Calculated properties

We ran r2SCAN+rVV10 on germanium diarsenide (GeAs$_{2}$) in No. 55 and found that its electron effective mass m* is 0.20 m_0.
We ran DFT-HSE06 on the Te self-interstitial in copper aluminum ditelluride (CuAlTe$_{2}$) in No. 122 and found that its (0/-1) thermodynamic transition level above the valence band edge is 1.63 eV, its (0/-1) thermodynamic transition level below the conduction band edge is 0.63 eV, its (-1/-2) thermodynamic transition level above the valence band edge is 1.70 eV and its (-1/-2) thermodynamic transition level below the conduction band edge is 0.56 eV.
When Ta2S5 in Cmmm is calculated with r2SCAN+D3(BJ)-ATM, the near-Fermi-level density of states (DOS, window half-width ≈ 0.2 eV) is 0.492 states/eV per atom.
We ran r2SCAN+rVV10 with HSE06 band edges on C2/m TiO(201) on I4/mmm Bi2O2Te(103) (remark: this method failed a lab check: a barrier's change between two metals on one substrate) and found that its Φ$_{Bp}$ is 0.340 eV.
We ran r2SCAN+rVV10 on BaAg$_{2}$GeS$_{4}$ in No. 152 and found that its shear modulus is 18 GPa and its elastic modulus (E) is 49 GPa.
We ran DFT-r2SCAN on Pt$_{3}$Sn$_{2}$Sb in No. 63 and found that its number of electrons in occupied 5s states per Sb atom is 1.7, its antimony 5s band centre (filled states only, Fermi level at zero) is -10.02 eV, its number of electrons in occupied 5p states per Sb atom is 3.2 and its antimony 5p band centre (filled states only, Fermi level at zero) is -4.30 eV.
When the (201) Nb$_{2}$MoGe$_{2}$ surface in No. 127 is calculated with DFT-r2SCAN, the E$_{vac}$ − E$_{F}$ is 4.54 eV.
We ran DFT-HSE06 on Rb$_{2}$ZnGe in No. 63 and found that its theoretical band gap E$_{g}$ is 0.76 eV.
When CoNi₂AuN in P4/mmm, no. 123 is calculated with DFT-r2SCAN, the wavelength of the dip in reflectivity is 460 nm and the minimum reflectance of the dip is 38 %.
When hole carriers in Sb$_{16}$Se$_{21}$S$_{3}$ in No. 2 is calculated with r2SCAN + SOC (remark: The undoped crystal's own electrons and holes change the coefficient by 10 μV/K or more up to 10¹⁸ per cm³ at 900 K, and the second set's often at heavier doping and lower temperature too. Those values hang on the gap, and on giving electrons and holes the same relaxation time. r2SCAN usually makes a gap too narrow), the 900 K Seebeck coefficient when doped to 1e+18 carriers per cubic centimeter is 400 uV/K, the 900 K Seebeck coefficient when doped to 1e+19 carriers per cubic centimeter is 486 uV/K, the 900 K Seebeck coefficient when doped to 1e+20 carriers per cubic centimeter is 292 uV/K and the 900 K Seebeck coefficient when doped to 1e+21 carriers per cubic centimeter is 107 uV/K.
When Na$_{8}$Bi$_{2}$Te in No. 71 is calculated with r2SCAN+rVV10, the ⟨V$_{Bader}$⟩(Na) is 11.5 Å^3, the ⟨V$_{Bader}$⟩(Bi) is 75.6 Å^3 and the ⟨V$_{Bader}$⟩(Te) is 70.4 Å^3.
When AuInHfO$_{5}$ in No. 1 is calculated with DFT-r2SCAN, the magnetic moment is 0.00 μB per atom.
We ran DFT-HSE06 on TlCu$_{3}$O$_{2}$ in No. 3 and found that its theoretical E$_{g}$ (direct) is 1.026 eV.
When La3AgSn in C2/m is calculated with DFT-r2SCAN, the resistivity–mean free path product along the worst axis is 37.8 ×10⁻¹⁶ Ω m² and the charge-current spin polarization P$_{j}$ is 14 %.
When CoAuS$_{2}$ in No. 13 is calculated with DFT-r2SCAN, the bulk modulus is 116 GPa.
We ran r2SCAN+rVV10 on the (110) NaInS$_{2}$ surface in No. 122 and found that its E$_{surf}$ is 0.61 J/m2.